Simulation summary

Q: What does r²SCAN give for BaCu6P2 (space group P4/mmm)?
A: The density is 6.68 g/cm³, the energy above competing phases is 2 meV/atom, the cohesive energy is 3.95 eV/atom and the states at Fermi level is 0.28 per eV per atom.

Task: estimate the GGA-PBE result for RbCaAs (space group P4/nmm).
Answer: density 3.11 g/cm³, energy above competing phases -84 meV/atom and cohesive energy 2.74 eV/atom

Task: estimate the r²SCAN result for Ir1 O4 Rh1 (space group P2/c, No. 13).
Answer: density 9.57 g/cm³, energy above competing phases 77 meV/atom, cohesive energy 4.89 eV/atom and states at Fermi level 0.65 per eV per atom

Q: What does r²SCAN give for Ga1 Mg1 (space group I4₁/a, No. 88)?
A: The density is 4.12 g/cm³, the energy above competing phases is 8 meV/atom, the cohesive energy is 2.44 eV/atom and the states at Fermi level is 0.31 per eV per atom.

Task: estimate the r²SCAN result for Al3 Ge1 Re2 (space group P4mm, No. 99).
Answer: density 10.20 g/cm³, energy above competing phases 37 meV/atom, cohesive energy 5.23 eV/atom and states at Fermi level 0.51 per eV per atom

Q: What does GGA-PBEsol give for As2 Ge1 Pa2 (space group P4/nmm, No. 129)?
A: The density is 10.34 g/cm³ and the states at Fermi level is 0.92 per eV per atom.

Q: What does r²SCAN give for O6 Sc1 Ti3 (space group R3, No. 146)?
A: The density is 4.38 g/cm³, the energy above competing phases is 47 meV/atom, the cohesive energy is 6.80 eV/atom and the states at Fermi level is 0.23 per eV per atom.

Task: estimate the r²SCAN result for Sb1 Si1 Ta1 (space group P4/nmm, No. 129).
Answer: density 10.06 g/cm³, energy above competing phases 67 meV/atom, cohesive energy 5.38 eV/atom and states at Fermi level 0.20 per eV per atom

Q: What does r²SCAN give for Au2 Bi2 In1 (space group P6₃mc, No. 186) (spin-unpolarized)?
A: The density is 11.79 g/cm³, the cohesive energy is 2.83 eV/atom and the states at Fermi level is 0.42 per eV per atom.

Q: What does r²SCAN give for Fe3V2O8 (space group C2/m)?
A: The density is 4.67 g/cm³, the energy above competing phases is 54 meV/atom, the cohesive energy is 5.59 eV/atom and the states at Fermi level is 0.28 per eV per atom.

Task: estimate the r²SCAN result for C2 O10 S1 Y2 (space group Fdd2, No. 43).
Answer: density 3.66 g/cm³, energy above competing phases 30 meV/atom and cohesive energy 6.02 eV/atom

Q: What does GGA-PBE give for Ag3 Rb1 Se2 (space group C2/m, No. 12)?
A: The density is 6.06 g/cm³, the energy above competing phases is 26 meV/atom, the cohesive energy is 2.69 eV/atom and the states at Fermi level is 0.01 per eV per atom.

Task: estimate the r2SCAN+rVV10 result for Br1 Ni1 O1 (space group Pmmn, No. 59).
Answer: density 5.36 g/cm³, energy above competing phases 93 meV/atom, cohesive energy 3.84 eV/atom and states at Fermi level 0.29 per eV per atom

Q: What does GGA-PBE give for Cr1 Rb1 Te3 (space group P6₃/mmc, No. 194)?
A: The density is 5.09 g/cm³, the energy above competing phases is 81 meV/atom, the cohesive energy is 2.82 eV/atom and the states at Fermi level is 0.74 per eV per atom.

Q: What does r²SCAN give for Se1 Ta2 (space group P4/nmm, No. 129)?
A: The density is 12.50 g/cm³, the energy above competing phases is 6 meV/atom, the cohesive energy is 6.67 eV/atom and the states at Fermi level is 0.68 per eV per atom.

Task: estimate the r2SCAN+rVV10 result for Ca1 Cl4 N2 Ti2 (space group C2/m, No. 12).
Answer: density 2.66 g/cm³, energy above competing phases 180 meV/atom and cohesive energy 5.00 eV/atom

Q: What does r²SCAN give for Be1 Li2 Si1 (space group P6₃mc, No. 186)?
A: The density is 1.53 g/cm³, the energy above competing phases is 19 meV/atom, the cohesive energy is 3.11 eV/atom and the states at Fermi level is 0.10 per eV per atom.

Task: estimate the r2SCAN+U result for Li3Ni5FeO9 (space group Imm2).
Answer: density 5.45 g/cm³, energy above competing phases 23 meV/atom and states at Fermi level 0.25 per eV per atom

Task: estimate the GGA-PBE result for Cs1 Fe1 O2 (space group Pnma, No. 62).
Answer: density 4.84 g/cm³, energy above competing phases -142 meV/atom and cohesive energy 4.47 eV/atom

Experiment gives Br1 La1 O1 (P4/nmm) a density of 6.11 g/cm³ (PbFCl type, X-ray density from lattice constants, X-ray diffraction).
Q: What does r²SCAN give for Br1 La1 O1 (space group P4/nmm, No. 129)?
A: The density is 5.95 g/cm³, the energy above competing phases is -161 meV/atom and the cohesive energy is 6.00 eV/atom.

Q: What does r²SCAN give for In1 Ru2 Th2 (space group P4/mbm, No. 127)?
A: The density is 11.58 g/cm³, the energy above competing phases is 81 meV/atom, the cohesive energy is 5.86 eV/atom and the states at Fermi level is 0.83 per eV per atom.

Task: estimate the r2SCAN+rVV10 result for Bi1 Na3 Te4 (space group I-43m, No. 217).
Answer: density 5.14 g/cm³, cohesive energy 2.57 eV/atom and states at Fermi level 0.30 per eV per atom

Task: estimate the r²SCAN result for KAl2Ge2 (space group I4/mmm).
Answer: density 3.22 g/cm³, cohesive energy 3.33 eV/atom and states at Fermi level 0.30 per eV per atom

Q: What does r²SCAN give for Au3 Bi2 Rb3 (space group R-3m, No. 166)?
A: The density is 7.60 g/cm³ and the energy above competing phases is -35 meV/atom.

Q: What does r²SCAN give for Co1 Cr1 P1 (space group Pnma, No. 62)?
A: The density is 6.84 g/cm³, the energy above competing phases is -125 meV/atom and the cohesive energy is 4.42 eV/atom.

Q: What does r²SCAN give for ZnBe4Se5 (space group I-4m2)?
A: The density is 4.52 g/cm³, the energy above competing phases is 17 meV/atom and the cohesive energy is 3.83 eV/atom.

Q: What does r²SCAN give for Li4GeO4 (space group P-1)?
A: The density is 3.32 g/cm³, the energy above competing phases is 99 meV/atom and the cohesive energy is 4.44 eV/atom.

Task: estimate the r²SCAN result for ilmenite-type NiMnO₃.
Answer: density 5.77 g/cm³, energy above competing phases -59 meV/atom and cohesive energy 5.03 eV/atom

Task: estimate the GGA-PBEsol result for half-Heusler LiZnP (-1.5% uniaxial strain parallel to [001]).
Answer: density 3.767 g/cm³, mean distance to the nearest neighbour 2.455 Å, shortest distance from Zn to its first shell of neighbours 2.455 Å, longest distance from Zn to its first shell of neighbours 2.455 Å and mean transverse strain 0.341 %

Q: What does r²SCAN give for Na2 S3 Zr1 (space group C2/m, No. 12)?
A: The density is 3.05 g/cm³ and the cohesive energy is 4.47 eV/atom.

Task: estimate the GGA-PBEsol result for Au1 Pb1 Sn1 (space group F-43m, No. 216).
Answer: density 11.05 g/cm³ and states at Fermi level 0.63 per eV per atom

Q: What does r²SCAN give for Ca1 Fe2 O6 Pt1 (space group R3, No. 146)?
A: The density is 6.62 g/cm³, the energy above competing phases is 76 meV/atom and the cohesive energy is 5.08 eV/atom.